{"formula": "MgMoN2", "sg": "P63/mmc", "xc": "r2SCAN meta-GGA", "phonon entropy Sph(50 K) [J/(mol K)]": 0.8, "phonon entropy Sph(100 K) [J/(mol K)]": 5.6, "phonon entropy Sph(200 K) [J/(mol K)]": 26.0, "phonon entropy Sph(298 K) [J/(mol K)]": 48.8, "phonon entropy Sph(600 K) [J/(mol K)]": 104.4, "phonon entropy Sph(1000 K) [J/(mol K)]": 152.0}
{"formula": "NaCu2(SeO4)2(OH)2", "sg": "C2/m, no. 12", "xc": "r2SCAN meta-GGA", "phonon entropy Sph(50 K) [J/(mol K)]": 31, "phonon entropy Sph(100 K) [J/(mol K)]": 97, "phonon entropy Sph(200 K) [J/(mol K)]": 224, "phonon entropy Sph(298 K) [J/(mol K)]": 328, "phonon entropy Sph(600 K) [J/(mol K)]": 559, "phonon entropy Sph(1000 K) [J/(mol K)]": 753}
{"formula": "RbCr(C2O4)2·2H2O", "sg": "C2/m, no. 12", "xc": "r2SCAN+U", "phonon entropy Sph(50 K) [J/(mol K)]": 42, "phonon entropy Sph(100 K) [J/(mol K)]": 108, "phonon entropy Sph(200 K) [J/(mol K)]": 224, "phonon entropy Sph(298 K) [J/(mol K)]": 320, "phonon entropy Sph(600 K) [J/(mol K)]": 546, "phonon entropy Sph(1000 K) [J/(mol K)]": 750}
{"formula": "Cu2InAlSeS3", "sg": "P1, no. 1", "xc": "r2SCAN meta-GGA", "phonon entropy Sph(50 K) [J/(mol K)]": 32.0, "phonon entropy Sph(100 K) [J/(mol K)]": 88.8, "phonon entropy Sph(200 K) [J/(mol K)]": 184.0, "phonon entropy Sph(298 K) [J/(mol K)]": 252.8, "phonon entropy Sph(600 K) [J/(mol K)]": 384.8, "phonon entropy Sph(1000 K) [J/(mol K)]": 484.8}
{"formula": "Rb2RhF6", "sg": "P-3m1, no. 164", "xc": "r2SCAN meta-GGA", "phonon entropy Sph(50 K) [J/(mol K)]": 41.4, "phonon entropy Sph(100 K) [J/(mol K)]": 106.2, "phonon entropy Sph(200 K) [J/(mol K)]": 208.8, "phonon entropy Sph(298 K) [J/(mol K)]": 282.6, "phonon entropy Sph(600 K) [J/(mol K)]": 427.5, "phonon entropy Sph(1000 K) [J/(mol K)]": 540.0}
{"formula": "ZnNiPtO4", "sg": "Imma, no. 74", "xc": "r2SCAN+U", "phonon entropy Sph(50 K) [J/(mol K)]": 7.0, "phonon entropy Sph(100 K) [J/(mol K)]": 29.4, "phonon entropy Sph(200 K) [J/(mol K)]": 80.5, "phonon entropy Sph(298 K) [J/(mol K)]": 126.7, "phonon entropy Sph(600 K) [J/(mol K)]": 231.0, "phonon entropy Sph(1000 K) [J/(mol K)]": 315.7}
{"formula": "Ca4Mg4Fe3H22", "sg": "P-43m, no. 215", "xc": "r2SCAN meta-GGA", "phonon entropy Sph(50 K) [J/(mol K)]": 20, "phonon entropy Sph(100 K) [J/(mol K)]": 89, "phonon entropy Sph(200 K) [J/(mol K)]": 241, "phonon entropy Sph(298 K) [J/(mol K)]": 373, "phonon entropy Sph(600 K) [J/(mol K)]": 713, "phonon entropy Sph(1000 K) [J/(mol K)]": 1046}
{"formula": "Cu2Al2SeS3", "sg": "C2, no. 5", "xc": "r2SCAN meta-GGA", "phonon entropy Sph(50 K) [J/(mol K)]": 23.2, "phonon entropy Sph(100 K) [J/(mol K)]": 72.0, "phonon entropy Sph(200 K) [J/(mol K)]": 159.2, "phonon entropy Sph(298 K) [J/(mol K)]": 225.6, "phonon entropy Sph(600 K) [J/(mol K)]": 355.2, "phonon entropy Sph(1000 K) [J/(mol K)]": 455.2}